Calculated properties

Calculations on T′-lanthanum cuprate (under biaxial strain of +1% in the (001) plane) with r²SCAN (remark: doubtful) yield a resistivity from phonons at 300 K (along c) of 69650 μΩ cm.